Simulation summary

[revPBE] monoclinic InSb2S4Cl (C2/m) (remark: it relaxed far from the starting structure): energy of formation = -0.43 eV per atom
[DFT-r2SCAN] orthorhombic Ba3Mg3Sn8 (Immm): energy of formation = -0.42 eV per atom
[r2SCAN+U+rVV10] orthorhombic RbV4Cl11 (Pmma): energy of formation = -1.67 eV per atom
[r2SCAN+rVV10] monoclinic ordered La3BiTe0.5Se1.5 (C2/m): energy of formation = -1.87 eV per atom
[DFT-r2SCAN] Mo4BeB3 (Pmm2): energy of formation = -0.47 eV per atom
[r2SCAN+rVV10] monoclinic gallium(III) telluride (Cc): energy of formation = -0.38 eV per atom [lab value: Ga2Te3 (F-43m): formation enthalpy -193 kJ/mol (298 K, calorimetry)]
[DFT-r2SCAN] monoclinic CuScW2O8 (C2/c): energy of formation = -2.43 eV per atom
[SOGGA] orthorhombic BaO4Br2 (Ccce) (remark: doubtful: it includes the strain energy of another functional's geometry): energy of formation = -0.91 eV per atom
[DFT-r2SCAN] cubic ZrAgZn2 (Fm-3m): energy of formation = -0.18 eV per atom
[DFT-HSE06] monoclinic Au6CuAl2 (C2/m) (remark: doubtful: it includes the strain energy of another functional's geometry): energy of formation = -0.21 eV per atom
[DFT (LDA)] monoclinic MgTl2SiTeSe3 (Cm) (remark: doubtful: it includes the strain energy of another functional's geometry): energy of formation = -0.58 eV per atom
[DFT-PBEsol] HfTa2N (P4/nmm): energy of formation = -0.90 eV per atom